Simulation summary

At the PBEsol level, AlV2 [Cmcm] shows a cell volume V of 163.3 Å³ and a number of formula units Z of 4.
According to PBE, GeSbScTe4 [I-4m2] has a cell volume of 433.9 Å³ and a number of formula units Z of 2.
According to rigid-ion Morse (force field), O4SiSn [Cc] (remark: doubtful: it relaxed to a cell whose proportions differ from the given one's by over 8%) has a volume of the unit cell of 395.0 Å³ and a number of formula units Z of 4.
According to PBEsol, BiSbSe3 [P21/m] has a unit cell volume (10 atoms) of 292.8 Å³.
At the PBEsol level, Ag2Ni2Zn [I4/mmm] shows a unit cell volume (Z = 2) of 132.8 Å³.
At the HSE06 level, Ag2AuZn [P4/mmm] shows a unit cell volume (Z = 1) of 67.36 Å³.
At the MACE-MPA-0 (machine-learned potential) level, Cr2NiO6Sc [R3] shows a cell volume (hexagonal axes, 30 atoms) of 313.0 Å³ and a volume per atom of 10.43 Å³.
According to PET-MAD-S 1.6 (machine-learned potential), La4PTe3 [C2/m] has a conventional cell volume (Z = 2) of 516.2 Å³ and a volume per atom of 32.26 Å³.
At the r2SCAN+U+rVV10 level, Na2Cu(SO4)2 [C2/m] shows a cell volume of 328.6 Å³ and a number of formula units Z of 2.
According to vdW-DF-cx, Cl2NbSe2 [P-1] has a volume of the conventional unit cell of 234.3 Å³ and a number of formula units Z of 2.
At the PET-OMat-S (machine-learned potential) level, Hf6Re2WPt3 [Cmmm] shows a unit cell volume of 432.8 Å³ and a number of atoms in the cell of 24.
According to PBEsol, Bi2O2Se [I4/mmm] has a unit-cell volume of 182.7 Å³, a number of atoms in the cell of 10 and a volume per atom of 18.27 Å³.